Simulation summary

compound  symmetry  system  method  Λ_median of heat-carrying phonons [nm]  median vg (heat carriers) [km s⁻¹]  median relaxation time τ of the heat carriers [ps]
D022 titanium trialuminide  I4/mmm  at 300 K  r²SCAN  39  3.8  10
Sr₃In₂P₄ (strontium indium phosphide)  Pnnm  at 600 K  r2SCAN+rVV10  19  2.4  6.4
CaFe₂(P₂O₇)₂  P-1  at 300 K  r2SCAN+U  8.8  3.3  2.7
Ca₅Zr₃F₂₂ (calcium zirconium fluoride)  P2₁2₁2  at 300 K  r²SCAN  9.1  2.5  3.0
AgCrZrS₄ (silver chromium zirconium sulfide)  Imma  at 600 K  r²SCAN  9.8  2.3  4.6
SrMn(SeO₄)₂  R-3  at 300 K  r2SCAN+U  2.1  2.1  1.1
NaBa2IO6  Fm-3m  at 300 K  r²SCAN  23  2.4  10
BaSi2B2O8  Pnma  at 600 K  r²SCAN  18  3.0  5.3
Na₂Ge₃P₃  C2/m  at 300 K  r²SCAN  15  2.3  6.0
Zn₂SnSiN₄  I-4  at 300 K  r²SCAN  280  3.9  62
In7S10  R32  at 600 K  r2SCAN+rVV10  33  1.7  14
Nd3NiAlS7  P63  at 600 K  r²SCAN  18  2.3  6.4